First-principles data

Crystal	Space group	Functional	Result
trigonal AcPdBr	P-3m1	r²SCAN+rVV10 shifted to the HSE06 gap	ordinary index n<sub>o</sub> at 589 nm (E ⊥ c) 2.54; real part of the refractive index for E ∥ c at 589 nm 2.61
C7H9Cl3GaN	P-1	r²SCAN+rVV10 shifted to the HSE06 gap	principal index of refraction at λ = 589 nm with vibration direction 47° from c 1.61; index of refraction at 589 nm along a principal axis tilted 12° from b 1.75; index of refraction at 33° to the a-axis for a wavelength of 589 nm 1.83
orthorhombic CsLiHfS<sub>3</sub>	Cmcm	r²SCAN shifted to the HSE06 gap	a-axis refractive index at 589 nm 2.64; n (E ∥ b, λ = 589 nm) 2.30; real part of the refractive index for E ∥ c at 589 nm 2.55
hexagonal nickel selenide	P6<sub>3</sub>/mmc	r²SCAN shifted to the HSE06 gap	ordinary index n<sub>o</sub> at 589 nm (E ⊥ c) 5.74; real part of the refractive index for E ∥ c at 589 nm 5.61
monoclinic Ba<sub>4</sub>GaNbO<sub>8</sub>	P2<sub>1</sub>/c	r²SCAN shifted to the HSE06 gap	a-axis refractive index at 589 nm 1.98; n (E ∥ b, λ = 589 nm) 2.00; n(589 nm, E ⊥ ab) 2.01
orthorhombic Na<sub>3</sub>BaSr<sub>2</sub>Sb<sub>3</sub>	Amm2	r²SCAN+rVV10 shifted to the HSE06 gap	a-axis refractive index at 589 nm 3.55; n (E ∥ b, λ = 589 nm) 3.76; real part of the refractive index for E ∥ c at 589 nm 3.73
orthorhombic Ag<sub>5</sub>VS<sub>4</sub>Br<sub>2</sub>	Amm2	r²SCAN shifted to the HSE06 gap	a-axis refractive index at 589 nm 3.90; n (E ∥ b, λ = 589 nm) 3.08; real part of the refractive index for E ∥ c at 589 nm 3.32
orthorhombic Pb(SCN)Cl	Pnma	r²SCAN shifted to the HSE06 gap	a-axis refractive index at 589 nm 2.62; n (E ∥ b, λ = 589 nm) 2.13; real part of the refractive index for E ∥ c at 589 nm 2.25
trigonal BaMnIrO<sub>6</sub>	P312	r²SCAN+U shifted to the HSE06 gap	ordinary index n<sub>o</sub> at 589 nm (E ⊥ c) 2.72; real part of the refractive index for E ∥ c at 589 nm 2.32
rhombohedral TlBaSBr	R3m	r²SCAN+rVV10 shifted to the HSE06 gap	ordinary index n<sub>o</sub> at 589 nm (E ⊥ c) 2.28; real part of the refractive index for E ∥ c at 589 nm 2.26
monoclinic Na<sub>2</sub>SrZn<sub>2</sub>S<sub>4</sub>	C2/m	r²SCAN shifted to the HSE06 gap	index of refraction at 18° to the a-axis for a wavelength of 589 nm 2.08; n (E ∥ b, λ = 589 nm) 2.14; principal index of refraction at λ = 589 nm with vibration direction 59° from c 2.18
tetragonal rubidium calcium niobate	P4/mmm	r²SCAN shifted to the HSE06 gap	ordinary index n<sub>o</sub> at 589 nm (E ⊥ c) 2.06; real part of the refractive index for E ∥ c at 589 nm 2.10
hexagonal Nd<sub>3</sub>NiGaS<sub>7</sub>	P6<sub>3</sub>	r²SCAN shifted to the HSE06 gap	ordinary index n<sub>o</sub> at 589 nm (E ⊥ c) 2.60; real part of the refractive index for E ∥ c at 589 nm 2.65
C24H20O4PRe	I-4	r²SCAN+rVV10 shifted to the HSE06 gap	ordinary index n<sub>o</sub> at 589 nm (E ⊥ c) 1.90; real part of the refractive index for E ∥ c at 589 nm 1.83
Cs3PmSb2O6	P-3m1	r²SCAN shifted to the HSE06 gap	ordinary index n<sub>o</sub> at 589 nm (E ⊥ c) 1.96; real part of the refractive index for E ∥ c at 589 nm 1.88
trigonal K<sub>3</sub>LaBi<sub>2</sub>O<sub>6</sub>	P-3m1	r²SCAN shifted to the HSE06 gap	ordinary index n<sub>o</sub> at 589 nm (E ⊥ c) 1.98; real part of the refractive index for E ∥ c at 589 nm 1.92